With DFT-HSE06, we obtain for ordered BaZn0.5Cd0.5 (Imm2) (remark: doubtful) an electronic density of states near the Fermi level (within about 0.2 eV) of 0.789 states/eV per atom.
With DFT-r2SCAN, we obtain for C on O's site in amorphous SrTiO3 (mean over sites) (remark: the same calculation in HSE06 failed its lab check; a learned potential made the glass) an ε(+1/-2) − Ev of 2.61 eV.
Calculations on Fe2Co (Cmmm) with DFT-r2SCAN yield a bulk modulus B of 197 GPa.
Calculations on C22H46N6S2 (P-1) with r²SCAN+rVV10 yield an elastic modulus c11 of 30.0 GPa, an elastic modulus c12 of 11.6 GPa, an elastic modulus c13 of 8.4 GPa, an elastic modulus c22 of 18.1 GPa, an elastic modulus c23 of 9.7 GPa and an elastic modulus c33 of 15.8 GPa.
With DFT-r2SCAN, we obtain for Y2NiAl4Ge2 (I4/mmm) (remark: metallic, and in good metals electrons carry most of the heat) a bulk-to-shear modulus ratio of 1.44, a longitudinal sound velocity of 6.15 km/s, a transverse sound velocity of 3.69 km/s, a mean sound velocity vm of 4.08 km/s, a T_Debye of 461 K and a minimum phonon thermal conductivity of 1.1 W m⁻¹ K⁻¹.
Calculations on C16H8N4 (P21/c) with r²SCAN+rVV10 yield a Bader partial charge averaged over C sites of 0.27 e, a Bader partial charge averaged over H sites of 0.08 e and a Bader partial charge averaged over N sites of -1.24 e.
With r²SCAN+D4, we obtain for TiTeS (P3m1) a calculated energy band gap of 0.0 eV.
Calculations on HoCr2Si2 (I4/mmm) with DFT-r2SCAN yield a plasma energy ħω_p of 3.09 eV, a square root of the mean-square Fermi velocity of 3.70 ×10⁵ m/s, a ρ0λ product of 20.9 ×10⁻¹⁶ Ω m², a ħω_p,min of 2.65 eV, a max. plasma freq. of 3.29 eV and a ρλ along the most favorable axis of 19.0 ×10⁻¹⁶ Ω m².
Calculations on V3NiIr2 (Cmmm) with DFT-r2SCAN yield an elastic modulus c11 of 318 GPa, an elastic modulus c12 of 221 GPa, an elastic modulus c13 of 188 GPa, an elastic modulus c22 of 332 GPa, an elastic modulus c23 of 199 GPa and an elastic modulus c33 of 421 GPa.
With DD-RSH-CAM with spin-orbit coupling, we obtain for Ca2WTeO8 (Pnc2) a calculated smallest vertical gap relative to the band gap Eg, both from DD-RSH-CAM of 0.00 eV.
With DFT-r2SCAN, we obtain for CaIrO3 (calcium iridate) (P6322) (+0.5% (0001) biaxial strain) an electronic density of states near the Fermi level (within about 0.2 eV) of 0.546 states/eV per atom, an E(ε) − E(0) of 0.486 meV per atom and a mean in-plane stress σ∥ (positive = tensile) of 0.906 GPa.
Calculations on cubic C(111) covered by orthorhombic BaAg2(011) with r²SCAN+rVV10 with HSE06 band edges (remark: this method failed a lab check: a barrier's change between two metals on one substrate) yield an electron barrier height of 3.88 eV and a hole barrier height of 1.43 eV.
With DFT-HSE06, we obtain for SrPuO5 (C2/c) a calculated direct band gap of 2.32 eV.
Calculations on a-Bi–Ta–Zr–O (23.4 at.% Bi, 7.6 at.% Ta, 5 at.% Zr and 64 at.% O) with r²SCAN+rVV10 (remark: a learned potential made the glass) yield a ρ of 8.148 g/cm³, a Young's modulus of 63.246 GPa, an average cation coordination number of 5.693, an average distance between bonded atoms of 2.211 Å and a ΔE_form of -2.133 eV/atom.
Calculations on CaRhAl (Pnma) with DFT-r2SCAN yield an electric field gradient (EFG) Vzz at calcium nuclei of 1.67 ×10²¹ V/m², an asymmetry parameter of the electric field gradient at Ca of 0.50, a modulus of the calcium nuclear quadrupole coupling e²Qq/h of 1.65 MHz, a highest ν_NQR(Ca) of 0.344 MHz, an electric field gradient (EFG) Vzz at rhodium nuclei of -4.05 ×10²¹ V/m² and an asymmetry parameter of the electric field gradient at Rh of 0.54.
Calculations on TaCuGe (Pnma) with DFT-r2SCAN yield an unscreened Drude plasma frequency ħω_p of 2.05 eV, a smallest eigenvalue of the unscreened plasma frequency tensor of 1.95 eV, a position of the lowest plasmon resonance of 19.31 eV, an opaque-surface solar absorptance α_sol of 46 %, a visible light transmittance of a 10 nm film of 23 % and a bandwidth of hyperbolic dispersion of 0.00 eV.